{"compound": "MoP2", "space_group": "Cmc2_1", "method": "DFT (LDA)", "cell volume V (Z = 4) [Å³]": 171.4}
{"compound": "NaNb2O4", "space_group": "Pnnm", "method": "DFT (r2SCAN)", "cell volume V [Å³]": 177.7, "number of formula units Z": 2}
{"compound": "Hf3Te", "space_group": "Pm-3n", "method": "DFT (r2SCAN)", "cell volume V (Z = 2) [Å³]": 170.8}
{"compound": "RhCu4Al5", "space_group": "P4/m", "method": "PET-OMAD-S (machine-learned potential)", "remark": "doubtful: it relaxed to a cell whose proportions differ from the given one's by over 8%", "cell volume V [Å³]": 129.6, "number of atoms in the cell": 10}
{"compound": "CeIr3", "space_group": "R-3m", "method": "BEEF-vdW", "cell volume V (hexagonal axes) [Å³]": 659.0, "number of atoms in the cell": 36}
{"compound": "In3GaTe2Se2", "space_group": "C2", "method": "DFT (r2SCAN)", "cell volume V [Å³]": 490.1, "number of formula units Z": 2}
{"compound": "YLu2Sc3Pd6", "space_group": "Immm", "method": "DFT (r2SCAN)", "cell volume V (Z = 2) [Å³]": 460.4, "volume per atom [Å³]": 19.18}
{"compound": "B2 LuMg", "space_group": "Pm-3m", "method": "DFT-PBE", "cell volume V (2 atoms) [Å³]": 51.89}
{"compound": "VNbC2", "space_group": "P-6m2", "method": "SevenNet-l3i5 (machine-learned potential)", "cell volume V [Å³]": 49.23, "number of atoms in the cell": 4}
{"compound": "CdHgTe2", "space_group": "Cm", "method": "MACE-MPA-0+D3(BJ) (machine-learned potential)", "cell volume V [Å³]": 845.2, "number of formula units Z": 6}
{"compound": "Hf3Se5S", "space_group": "P31m", "method": "rev-vdW-DF2", "cell volume V [Å³]": 219.5, "number of formula units Z": 1, "volume per atom [Å³]": 24.39}
{"compound": "La2Mn3Cu9As7", "space_group": "P-6", "method": "DFT (r2SCAN)", "cell volume V (Z = 1) [Å³]": 366.2}
{"compound": "InGaSc2N4", "space_group": "Pm", "method": "DFT (LDA)", "cell volume V [Å³]": 107.2, "number of formula units Z": 1}
{"compound": "Ba15CdZr12Ti4O48", "space_group": "Cm", "method": "r2SCANh", "cell volume V [Å³]": 2278, "number of formula units Z": 2}
{"compound": "Os2Si3", "space_group": "P-4c2", "method": "DFT-PBEsol", "cell volume V [Å³]": 279.5, "number of atoms in the cell": 20}
{"compound": "CaCu2Ag2", "space_group": "I4/mmm", "method": "PET-OMat-S (machine-learned potential)", "cell volume V [Å³]": 192.4, "number of formula units Z": 2}
{"compound": "Ca2InBi3", "space_group": "C2/c", "method": "r2SCAN+rVV10", "cell volume V [Å³]": 719.5, "number of atoms in the cell": 24}
{"compound": "Hf5Hg", "space_group": "P4/mmm", "method": "TPSS", "cell volume V (Z = 1) [Å³]": 129.6, "volume per atom [Å³]": 21.60}
{"compound": "CaAlAsO", "space_group": "P63mc", "method": "hybrid DFT (HSE06)", "cell volume V [Å³]": 149.1, "number of atoms in the cell": 8}
{"compound": "WRe3S4Te4", "space_group": "R3m", "method": "PET-MAD-S 1.6 (machine-learned potential)", "cell volume V (hexagonal axes) [Å³]": 775.0, "number of formula units Z": 3, "volume per atom [Å³]": 21.53}
{"compound": "Ni3Cu2Al", "space_group": "P-3m1", "method": "DFT-PBEsol", "cell volume V (12 atoms) [Å³]": 132.6}
{"compound": "Li3BiSiO5", "space_group": "Pna21", "method": "DFT (r2SCAN)", "cell volume V [Å³]": 463.6, "number of atoms in the cell": 40}
{"compound": "In2GaN3", "space_group": "Cmc21", "method": "DFT-PBEsol", "cell volume V [Å³]": 335.1, "number of atoms in the cell": 24, "volume per atom [Å³]": 13.96}
{"compound": "Ge4P2BrI", "space_group": "Cm", "method": "DFT-PBEsol", "cell volume V (16 atoms) [Å³]": 360.4, "volume per atom [Å³]": 22.53}